Calculated properties

## Ti2CN (space group P3m1)
N12 results
DOS within ~0.4 eV of EF: 0.311 states/eV per atom